First-principles data

When Ir<sub>3</sub>Nb (space group #221) (under uniaxial strain of +2% in the [111] direction) is calculated with SCAN, the density of states within about 0.2 eV of the Fermi energy is 0.340 states/eV per atom, the Fermi velocity averaged over the Fermi surface is 6.473 10⁵ m/s, the total energy per atom referenced to zero strain is 11.67 meV/atom and the uniaxial tensile stress (negative in compression) is 12.92 GPa.
We ran r²SCAN on Fe5Pt4 (space group I4/mmm) and found that its Fe-3d N(E<sub>F</sub>) per eV per Fe atom is 0.36 and its Pt-5d N(E<sub>F</sub>) per eV per Pt atom is 0.18.
When As<sub>4</sub>HfPd<sub>4</sub>Zr<sub>2</sub> (space group #6) is calculated with r²SCAN (remark: metallic, and in good metals electrons carry most of the heat), the Pugh ratio (K/G) is 2.41, the longitudinal speed of sound is 4.80 km s⁻¹, the transverse sound velocity is 2.48 km s⁻¹, the mean sound velocity v<sub>m</sub> is 2.78 km s⁻¹, the Debye characteristic temperature is 315 K and the minimum phonon thermal conductivity is 0.79 W/m-K.
We ran r2SCAN+rVV10 on AlCu<sub>2</sub>MgTe<sub>4</sub> (space group #121) and found that its spectral extent of optical hyperbolicity is 0.00 eV and its average interband contribution to Im(ε) in the 800–2500 nm range is 3.7.
When Sc2TaC2 (space group C2/c) (-3% biaxial strain in the (001) plane) is calculated with r²SCAN, the calculated energy gap is 0.00 eV.
We ran r²SCAN on a random alloy of Ti<sub>3</sub>Al<sub>0.5</sub>Ge<sub>0.5</sub>C<sub>2</sub> (space group #194) and found that its average Ti–Al nearest-neighbor distance is 2.82 Å, its average Ti–Ge nearest-neighbor distance is 2.81 Å, its ⟨d<sub>NN</sub>(Al–Al)⟩ is 3.02 Å, its average Al–Ge nearest-neighbor distance is 3.06 Å and its ⟨d<sub>NN</sub>(Ge–Ge)⟩ is 3.19 Å.
When CrNaSe<sub>4</sub>Sn (space group #6) is calculated with r2SCAN+rVV10, the magnitude of C<sub>Q</sub>(Cr) is 2.50 MHz, the maximum chromium nuclear quadrupole resonance (NQR) frequency is 1.31 MHz, the electric field gradient (EFG) V<sub>zz</sub> at tin nuclei is 0.34 ×10²¹ V/m² and the η<sub>Q</sub>(Sn) is 0.27.
We ran r2SCAN+SOC on S substituting for Te (site 3 of 4) in Nb2MoSe2Te4 (space group P3m1) (1 in 16) (remark: doubtful: the cells may differ in a second way, such as a distortion that only some of them made, so their differences needn't come from the stated change) and found that its density of states within about 0.4 eV of the Fermi energy is 0.562 states/eV per atom.
We ran r²SCAN on the (10-1) surface of Ba2YAg5S6 (space group C2/m) (ending in Ag over Ag, from the bulk band edges) and found that its E<sub>vac</sub> − E<sub>VBM</sub> is 4.60 eV.
When ClLuO<sub>3</sub>Se (space group #62) is calculated with r²SCAN, the electric field gradient (EFG) V<sub>zz</sub> at lutetium nuclei is -13.9 ×10²¹ V/m², the η<sub>Q</sub>(Lu) is 0.44, the magnitude of C<sub>Q</sub>(Lu) is 1170 MHz, the maximum lutetium nuclear quadrupole resonance (NQR) frequency is 246 MHz, the electric field gradient (EFG) V<sub>zz</sub> at selenium nuclei is -35.9 ×10²¹ V/m² and the η<sub>Q</sub>(Se) is 0.16.
When CrN<sub>2</sub>Y (space group #62) is calculated with PBEsol+DMFT at 600 K, paramagnetic, the DMFT instantaneous local magnetic moment is 2.747 μB, the long-lived local magnetic moment (DMFT) is 2.28 μB and the DMFT bandgap E<sub>g</sub> in the PM phase is 0.0 eV.
We ran HSE on ScAlO<sub>3</sub> (scandium aluminate) (space group #63) and found that its calculated smallest valence-to-conduction band separation at the same k-point is 4.89 eV.
We ran r²SCAN on VNi3Rh (space group Cm) and found that its number of electrons in occupied 3d states per V atom is 3.9, its occupied V 3d band centre relative to E<sub>F</sub> is -2.39 eV, its number of electrons in occupied 3d states per Ni atom is 8.8, its occupied Ni 3d band centre relative to E<sub>F</sub> is -2.20 eV, its number of electrons in occupied 4d states per Rh atom is 8.3 and its occupied Rh 4d band centre relative to E<sub>F</sub> is -3.36 eV.
When InNZr<sub>3</sub> (space group #47) is calculated with mBEEF, the volume per atom is 18.5 Å³/atom.
We ran r²SCAN on Au<sub>2</sub>LaPd<sub>4</sub> (space group #139) and found that its spectral extent of optical hyperbolicity is 0.00 eV and its average interband contribution to Im(ε) in the 800–2500 nm range is 37.
When Hg<sub>3</sub>Rb<sub>2</sub>S<sub>8</sub>Sn<sub>2</sub> (space group #14) is calculated with r2SCAN+rVV10 shifted to the HSE06 gap, the long-wavelength index of refraction is 2.24, the electronic part of the relative permittivity (ε<sub>el</sub>) is 5.00, the RI at 589 nm is 2.37, the birefringence in the long-wavelength limit is 0.111, the birefringence value (Δn) at λ = 589 nm is 0.112 and the threshold energy for direct absorption of 1 per micrometer is 2.81 eV.